DFT results

Task: estimate the HSE06 result for Sr₆P₃N (R3̄).
Answer: cell volume (hexagonal axes, 60 atoms) 1895 Å³

Q: What does r2SCAN give for TiNb2Os3 (P2/m)?
A: The cell volume is 93.36 Å³, the number of atoms in the cell is 6 and the volume per atom is 15.56 Å³.